Computed values

- MoAu6Zn (space group P4/mmm): r²SCAN+rVV10 volume of the conventional unit cell (8 atoms) 135.8 Å³, volume per atom 16.97 Å³
- ordered Sc0.5Al0.5N (space group Amm2): PET-OMAD-S (machine-learned potential) volume of the conventional unit cell 237.2 Å³, number of atoms in the cell 24
- ordered ZrSi0.75Ge0.25 (space group Pm): DFT (PBEsol) volume of the conventional unit cell (8 atoms) 140.3 Å³, volume per atom 17.54 Å³
- GeSi5W3 (space group I4mm): DFT (PBEsol) volume of the conventional unit cell (Z = 2) 245.1 Å³
- 3R-CuO2Rh: r²SCAN+rVV10 volume of the conventional unit cell (hexagonal axes) 139.0 Å³, number of atoms in the cell 12
- zinc arsenide (space group Pn-3m): PBE+D3(BJ) volume of the conventional unit cell (10 atoms) 203.2 Å³
- BIn3N3P (space group P3m1): HSE06 hybrid DFT volume of the conventional unit cell 117.3 Å³, number of formula units Z 1
- CFeMgNi2 (space group P4/mmm): SevenNet-l3i5 (machine-learned potential) volume of the conventional unit cell (5 atoms) 57.11 Å³
- PbSe2Sn (space group R3m): r²SCAN+rVV10 volume of the conventional unit cell (hexagonal axes, Z = 3) 345.9 Å³, volume per atom 28.82 Å³
- AuNaSe2Sr (space group P2/c): OFR2 volume of the conventional unit cell 265.9 Å³, number of atoms in the cell 10
- ErInO3 (space group P6_3cm): r2SCAN meta-GGA volume of the conventional unit cell (Z = 6) 410.4 Å³
- Ag2Ra (space group P6/mmm): r2SCAN meta-GGA volume of the conventional unit cell 95.04 Å³, number of atoms in the cell 3, volume per atom 31.68 Å³
- HfNiRuSi2 (space group I-4m2): r2SCAN meta-GGA volume of the conventional unit cell 142.6 Å³, number of atoms in the cell 10
- titanium triselenide (space group P2_1/m): rev-vdW-DF2 volume of the conventional unit cell (8 atoms) 170.5 Å³
- InGa4PBi4 (space group R3m): optPBE-vdW volume of the conventional unit cell (hexagonal axes, 30 atoms) 976.3 Å³
- F6K2PbSn (space group P4/mmm): DFT (PBEsol) volume of the conventional unit cell (Z = 1) 208.8 Å³
- ordered Sn0.375Si0.625 (space group P1): GFN1-xTB (tight binding) volume of the conventional unit cell 203.6 Å³, number of atoms in the cell 8, volume per atom 25.45 Å³
- β-silicon carbide: EDIP (force field) volume of the conventional unit cell (Z = 4) 83.02 Å³
- AuGa2 (space group Fm-3m): CHGNet 0.3.0 (machine-learned potential) volume of the conventional unit cell (12 atoms) 239.5 Å³
- CoHf9In14Mn6 (space group Fm-3m): DFT (PBE) volume of the conventional unit cell (Z = 4) 2405 Å³
- 1T-PdSe2 (space group P-3m1): rev-vdW-DF2 volume of the conventional unit cell 59.65 Å³, number of formula units Z 1, volume per atom 19.88 Å³
- BeF4LiNa (space group Pnma): r2SCAN meta-GGA volume of the conventional unit cell (28 atoms) 301.0 Å³
- Hf3Ge2 (space group P4/mbm): rVV10 volume of the conventional unit cell 192.7 Å³, number of formula units Z 2
- AuSb2Sn (space group I-42d): DFT (PBEsol) volume of the conventional unit cell 510.9 Å³, number of atoms in the cell 16